First-principles data

Formula, Space group, Functional, Result
β-brass (ZnCu), Pm-3m, r²SCAN+D3, unit cell volume (2 atoms) 24.28 Å³
orthorhombic SnScCuSeS2, Cmcm, r2SCAN meta-GGA, volume of the unit cell (24 atoms) 494.6 Å³